Calculated properties

| Crystal | Space group | Case | Theory | Result |
|---|---|---|---|---|
| Rh4La2LiP3 | P-4m2, no. 115 | - | DFT (r2SCAN) | ΔHf -1.16 eV/atom |
| AuLaOSe | P4bm, no. 100 | - | DFT (r2SCAN) | average volume per atom 20.1 Å³/atom |
| tetragonal strontium titanium trioxide | - | Al(i) migration, q=+3 | hybrid DFT (HSE06) | 3D migration barrier 0.42 eV |
| C12H36Br8N6O2Pd3 | P-1 | - | r2SCAN+rVV10 | occupation n_2p per C atom 2.9; carbon 2p band centre (filled states only, valence band top at zero) -5.26 eV; occupation n_2p per O atom 5.0; oxygen 2p band centre (filled states only, valence band top at zero) -4.63 eV; occupation n_4p per Br atom 5.5; bromine 4p band centre (filled states only, valence band top at zero) -1.62 eV |
| Au3Rb6BrCl2 | C2/m, no. 12 | - | r2SCAN+rVV10 | theoretical band-gap energy 3.02 eV |
| Al2Rb2Se3S | P1, no. 1 | at 3 GPa | hybrid DFT (HSE06) | average volume per atom 27.5 Å³/atom |
| PbFCl-type praseodymium oxide chloride | - | - | DFT (r2SCAN) | ε∞ 4.06; ionic dielectric constant 9.33; real part of the refractive index 2.01; optical birefringence 0.062; below-bandgap Fresnel reflectance 0.113; electronic part of the polarisability (αel) 6.91 Å³ per formula unit |
| V5GaGe2 | C2/c | neutral Ge-on-V antisite (6-fold site), 32-atom cell | hybrid DFT (HSE06) | DOS near EF (about ±0.4 eV) 0.535 states/eV per atom |
| C8H4Br2O2 | C2/c, no. 15 | - | hybrid DFT (HSE06) | theoretical band-gap energy 4.59 eV |
| ZnCdMg2Se4 | I-42m, no. 121 | - | DD-r2SCANH | theoretical band-gap energy 3.31 eV |
| AlMg2AgTe4 | I-42m, no. 121 | - | hybrid DFT (HSE06) | theoretical direct band gap 2.68 eV |
| Zn4YCa2Si4 | Immm, no. 71 | - | DFT (r2SCAN) | ρλ along the worst axis 51.7 ×10⁻¹⁶ Ω m² |